{"compound": "chalcostibite copper antimony disulphide", "method": "r²SCAN", "volume of the unit cell [Å³]": 335.9, "number of atoms in the cell": 16}
{"compound": "Sc2Mn2Ga2C", "space_group": "No. 12", "method": "MACE-MPA-0 (machine-learned potential)", "unit cell volume (Z = 2) [Å³]": 205.9, "volume per atom [Å³]": 14.71}
{"compound": "AgInOS", "space_group": "No. 14", "method": "GAM", "volume of the unit cell (Z = 4) [Å³]": 344.4, "volume per atom [Å³]": 21.53}
{"compound": "WRuIr2", "space_group": "No. 25", "method": "PET-MAD-S 1.6 (machine-learned potential)", "unit cell volume (4 atoms) [Å³]": 57.70}
{"compound": "kyanite-type Al2GeO5", "method": "r²SCAN", "volume of the conventional unit cell (Z = 4) [Å³]": 309.8}
{"compound": "NiF3", "space_group": "Pm-3m", "method": "PBEsol", "cell volume V [Å³]": 50.26, "number of formula units Z": 1}
{"compound": "Cd3Zn3S2TeSe3", "space_group": "Pm", "method": "PET-OMAD-S (machine-learned potential)", "cell volume [Å³]": 298.5, "number of formula units Z": 1}
{"compound": "BaSrBiCl", "space_group": "No. 123", "method": "PET-OMat-S (machine-learned potential)", "conventional cell volume [Å³]": 156.7, "number of atoms in the cell": 4}
{"compound": "La7ThTa7SiO32", "space_group": "No. 1", "method": "PBEsol", "conventional cell volume [Å³]": 630.2, "number of atoms in the cell": 48, "volume per atom [Å³]": 13.13}
{"compound": "Sc4FeZn", "space_group": "No. 123", "method": "MACE-MPA-0 (machine-learned potential)", "cell volume V (Z = 1) [Å³]": 119.5, "volume per atom [Å³]": 19.92}
{"compound": "Zn2HfSe4", "space_group": "No. 66", "method": "r2SCAN+rVV10", "volume of the conventional unit cell (28 atoms) [Å³]": 589.4}
{"compound": "Li4RhAu6Si6", "space_group": "No. 229", "method": "r²SCAN", "volume of the unit cell (Z = 2) [Å³]": 528.4}
{"compound": "ErZrSbO5", "space_group": "No. 13", "method": "r2SCAN+rVV10", "conventional cell volume [Å³]": 440.0, "number of formula units Z": 4}
{"compound": "NiFe", "space_group": "No. 221", "method": "r²SCAN", "unit cell volume [Å³]": 22.94, "number of formula units Z": 1}
{"compound": "Pb6SeS5", "space_group": "No. 12", "method": "PBE", "conventional cell volume (24 atoms) [Å³]": 662.3}
{"compound": "Mg2La4TlGaN2", "space_group": "No. 139", "method": "r2SCAN+D3(BJ)-ATM+SOC", "conventional cell volume [Å³]": 461.5, "number of atoms in the cell": 20}
{"compound": "ordered CdSnAs1.5Sb0.5", "space_group": "No. 5", "method": "LDA", "unit cell volume (16 atoms) [Å³]": 457.1}
{"compound": "TiCu2Al", "space_group": "P4/mmm", "method": "LDA", "unit cell volume [Å³]": 52.25, "number of atoms in the cell": 4}
{"compound": "ordered ZnSe0.2Te0.8", "space_group": "No. 166", "method": "r²SCAN", "unit cell volume (hexagonal axes) [Å³]": 675.7, "number of atoms in the cell": 30, "volume per atom [Å³]": 22.52}
{"compound": "Sc4Pd3AuAg4", "space_group": "No. 44", "method": "SevenNet-l3i5 (machine-learned potential)", "unit cell volume [Å³]": 441.1, "number of atoms in the cell": 24}
{"compound": "Fr2SrTa2O7", "space_group": "No. 139", "method": "r²SCAN", "unit-cell volume (24 atoms) [Å³]": 409.7, "volume per atom [Å³]": 17.07}
{"compound": "Ba3Tl2O6", "space_group": "No. 139", "method": "SevenNet-0 (machine-learned potential)", "unit cell volume (Z = 2) [Å³]": 425.6, "volume per atom [Å³]": 19.35}
{"compound": "In2GaAl3P3As3", "space_group": "No. 8", "method": "r²SCAN", "unit-cell volume [Å³]": 558.7, "number of atoms in the cell": 24}
{"compound": "Lu2Y2GaN5", "space_group": "No. 166", "method": "OFR2", "cell volume V (hexagonal axes, 30 atoms) [Å³]": 386.5, "volume per atom [Å³]": 12.88}
{"compound": "Rb3Bi2Br9", "space_group": "R3", "method": "r²SCAN", "cell volume (hexagonal axes, Z = 3) [Å³]": 1750}
{"compound": "CuCd2GaSe4", "space_group": "I-42m", "method": "PBEsol", "unit cell volume (16 atoms) [Å³]": 394.0, "volume per atom [Å³]": 24.62}
{"compound": "CrCo3", "space_group": "No. 59", "method": "r²SCAN", "cell volume (8 atoms) [Å³]": 88.72, "volume per atom [Å³]": 11.09}
{"compound": "Ti4ZrMo3C4", "space_group": "No. 160", "method": "HSE06", "unit cell volume (hexagonal axes) [Å³]": 470.3, "number of atoms in the cell": 36, "volume per atom [Å³]": 13.06}
{"compound": "Hg2As3P", "space_group": "P212121", "method": "r²SCAN", "cell volume V [Å³]": 628.1, "number of formula units Z": 4}
{"compound": "InGaN2", "space_group": "No. 156", "method": "PET-MAD-S 1.6 (machine-learned potential)", "unit cell volume [Å³]": 53.76, "number of formula units Z": 1}
{"compound": "CsSrAs", "space_group": "No. 62", "method": "r2SCAN+rVV10", "volume of the conventional unit cell [Å³]": 442.0, "number of formula units Z": 4}
{"compound": "Sc2PdAu", "space_group": "No. 123", "method": "r²SCAN", "unit cell volume [Å³]": 74.56, "number of atoms in the cell": 4}